DFT results

| Formula | Space group | System | Method | Remark | Result |
|---|---|---|---|---|---|
| Zr5AlSn3 | P63/mcm | - | PBEsol with spin–orbit coupling | - | superconducting gap 0.065 meV; London penetration depth 87 nm; coherence length 660 nm; Sommerfeld coefficient with phonon enhancement 21 mJ/(K² mol of formula units); states of both spins at Fermi level 0.68 per eV per atom; plasma energy 2.7 eV |
| Pnma LaYO3(110) on P63/mmc MoTe2(0001) | - | - | r2SCAN+rVV10 | - | work of separation 0.35 J/m²; shortest distance across 3.32 Å; interface dipole -0.78 eV |
| In2AlAs2P | Cm, no. 8 | - | vdW-DF-cx | - | mean electron effective mass 0.06 electron masses |
| MgMnTa2Se6 | R3, no. 146 | - | r2SCAN+rVV10 | - | density 6.89 g/cm³; energy above competing phases 154 meV/atom; cohesive energy 4.71 eV/atom |
| cubic perovskite strontium germanate | - | - | r2SCANh | - | formation energy -2.45 eV per atom |
| wolframite-type GaTaO4 | P2/c | interstitial Ta | r2SCAN with HSE06 band edges | further charges may be stable | transition level above valence band (0/-1) 4.38 eV; transition level below conduction band (0/-1) 0.76 eV; transition level above valence band (-1/-2) 4.94 eV; transition level below conduction band (-1/-2) 0.20 eV |
| CoAu2F8 | P21/c | - | r2SCAN+U | - | electron mass (at 26° from [101]) 0.95 m_e; electron mass (at 11° from [10−1]) 2.1 m_e |
| K4CrO4 | P-1, no. 2 | - | r2SCAN+U | - | field gradient Vzz (Cr) 1.63 ×10²¹ V/m²; field gradient's asymmetry (Cr) 0.89; quadrupole coupling size (Cr) 5.93 MHz; highest NQR line (Cr) 3.33 MHz |
| NaSbSeS | R3m | - | r²SCAN | - | distance to the next valence band 1.08 eV |
| CeMnSi2 | Cmcm, no. 63 | - | r²SCAN | - | nearest neighbours (Si–Si) 2.36 Å; nearest neighbours (Mn–Si) 2.48 Å; nearest neighbours (Ce–Si) 3.11 Å |
| BaNb8O14 | Pbam, no. 55 | temperature: 600 K | r²SCAN | - | frequency below which heat is carried in 100 nm grains (50%) 74 cm-1; frequency below which heat is carried in 100 nm grains (90%) 214 cm-1 |
| BaCa2LaIr | P4/mmm, no. 123 | - | r²SCAN | - | states at the Fermi level per eV per atom of its element (Ba 5d) 1.36; states at the Fermi level per eV per atom of its element (Ca 3d) 0.36; states at the Fermi level per eV per atom of its element (La 5d) 0.90; states at the Fermi level per eV per atom of its element (La 4f) 0.073; states at the Fermi level per eV per atom of its element (Ir 5d) 0.18 |
| a-(Si0.8Ti0.2)O2 | - | - | r2SCAN with HSE06's shift | a learned potential made the glass | theoretical Tauc gap 4.888 eV; refractive index at 633 nm 1.593 |
| C14H21NO3 | P21, no. 4 | - | r2SCAN+rVV10 | - | mean electron effective mass 12.00 electron masses |
| LaZr9O20 | P1, no. 1 | - | r²SCAN | - | density 5.97 g/cm³; energy above competing phases 80 meV/atom; cohesive energy 7.34 eV/atom |
| Cu2HgSiSe3S | Cm, no. 8 | missing copper atom | r2SCAN with HSE06 band edges | - | transition level above valence band (0/-1) 0.05 eV; transition level below conduction band (0/-1) 1.03 eV |
| Pm-3n V3Ge(100) on I-43d Bi4Si3O12(100) | - | - | r2SCAN+rVV10 | this method failed a lab check: work of separation | work of separation 2.63 J/m² |
| TiNbVBi | I4/mmm | +1% biaxial strain in the (100) plane | MGGAC | - | density of states within about 0.2 eV of the Fermi level 0.704 states/eV per atom |
| Hf2FePd | P4/mmm, no. 123 | - | r²SCAN | - | largest spin moment within a sphere 1.79 μB |
| CsRb2Sb2Cl9 | P-3m1, no. 164 | - | r2SCAN+rVV10 | - | energy above hull 7 meV/atom; cohesive energy 3.09 eV/atom; density 3.30 g/cm³; formation energy with spin-orbit coupling -1.666 eV/atom |
| BaGa4O7 | P63/m, no. 176 | temperature: 600 K | r²SCAN | - | median free path (heat carriers) 27 nm; median speed (heat carriers) 3.2 km/s; median lifetime (heat carriers) 7.6 ps |
| InAl3B2N6 | P3m1, no. 156 | under an applied pressure of 10 GPa | r²SCAN | - | mean electron effective mass 0.81 electron masses |
| delta-GeS2 | I41/acd | F on S's site, site 16d at 0 0.25 0.01 | HSE | - | transition level above valence band (+1/0) 1.79 eV; transition level below conduction band (+1/0) 1.56 eV; transition level above valence band (0/-1) 2.00 eV; transition level below conduction band (0/-1) 1.36 eV |
| Ag25Bi3O18 | P-3, no. 147 | - | r2SCAN+rVV10 | - | net magnetic moment 0.00 μB per atom |